Computed values

Pb3SnS2Te2 (Cm) was studied in MACE-MPA-0 (machine-learned potential), where its conventional cell volume equals 497.5 Å³ and its number of formula units Z equals 2.